First-principles data

YCoN2 (I-42d); r²SCAN; average volume per atom: 11.9 Å^3/atom
Sn<sub>2</sub>GeCl<sub>6</sub> (P2<sub>1</sub>/c, monoclinic); r2SCAN+rVV10; heat of formation: -1.11 eV/atom
potassium lithium osmium oxide K<sub>2</sub>LiOsO<sub>6</sub> (Imm2, orthorhombic); HSE; electronic band gap at the HSE06 level: 2.48 eV
K3AgO2 (Ibam), temperature: 300; r²SCAN; max. principal κ<sub>L</sub> (300 K, BTE, r2SCAN): 1.99 W m⁻¹ K⁻¹; r2SCAN BTE phonon thermal conductivity κ<sub>ph</sub> in the direction of poorest heat conduction at 300 K: 1.43 W m⁻¹ K⁻¹; ratio of κ<sub>L</sub> in the most conductive direction to that in the least conductive at 300 K (Boltzmann transport, r²SCAN): 1.39; isotropic average of the lattice thermal conductivity tensor at 300 K without isotopic disorder (phonon Boltzmann equation, r2SCAN meta-GGA): 1.67 W m⁻¹ K⁻¹; r2SCAN average phonon linewidth-to-frequency ratio at 300 K: 4.1 %; wave-like tunneling fraction of the lattice thermal conductivity at 300 K calculated with r2SCAN: 16 %
aluminum niobium chloride AlNbCl<sub>8</sub> (Pmmn, orthorhombic); r2SCAN+D4; density: 2.41 g/cm^3; decomposition energy (negative if stable): 17 meV/atom
sodium bismuth niobium oxide NaBiNb<sub>2</sub>O<sub>6</sub> (P4mm, tetragonal); MACE-MPA-0 (machine-learned potential); frequency of the lowest Γ-point optical mode (negative values denote imaginary frequencies): 33.90 cm⁻¹
Ag<sub>2</sub>SiP<sub>2</sub> (I-42d, tetragonal); HSEsol; calculated lowest direct bandgap: 0.42 eV; density: 5.68 g/cm^3; decomposition energy (negative if stable): -15 meV/atom
ordered GeS<sub>0.5</sub>Se<sub>0.5</sub> (Pmn2<sub>1</sub>, orthorhombic), +1.6% (010) biaxial strain; rev-vdW-DF2 (remark: doubtful); direction-averaged hole mass m<sub>h</sub> (harmonic mean): 0.397 m₀
Cs2KSc3Hf2S10 (Cm); r2SCAN+rVV10; heat of formation: -2.00 eV/atom
potassium palladium fluoride K<sub>2</sub>PdF<sub>6</sub> (P-3m1, trigonal); r2SCAN+rVV10; bulk elastic modulus: 38 GPa
nickel aluminum arsenide Ni<sub>2</sub>AlAs (Pmn2<sub>1</sub>, orthorhombic), (010)-oriented surface, slab thickness = 10.8 Å; r²SCAN; calculated E<sub>gap</sub>: 0.00 eV
Ba2ClF3 (Pn-3m); LDA; electron effective mass: 0.48 m₀
ordered Hf<sub>0.5</sub>Zr<sub>0.5</sub>SeTe (Pm, monoclinic), uniaxial strain ∥ [010]: -1%; PBE+D3(BJ); lattice parameter a: 6.374 Å; unit cell dimension b: 3.761 Å; cell parameter along the c axis: 6.589 Å; density: 7.179 g/cm^3; ⟨d<sub>NN</sub>⟩: 2.732 Å; shortest center-to-vertex distance in the Zr coordination polyhedron: 2.674 Å
TaRuRhCu (P4mm); WC; heat of formation: -0.28 eV/atom
double perovskite Nd2NiRuO6, double counting: following, kelvin: 1200; PBEsol+DMFT at 1200 K (remark: 4f levels left out); percentage of magnetic-ion-derived states at the poorer edge of the DMFT gap E<sub>g</sub>, reported as 0 if E<sub>g</sub> is zero or set by a wide band: 64 %
wurtzite MgS (P63mc); r²SCAN; density: 2.06 g/cm^3; decomposition energy (negative if stable): 22 meV/atom; atomization energy per atom: 3.99 eV/atom; vs expt.: MgS (Fm-3m): cohesive energy 739 kJ/mol (heats of formation); MgS (cubic, Fm-3m): density 2.68 g/cm³ (theoretical density)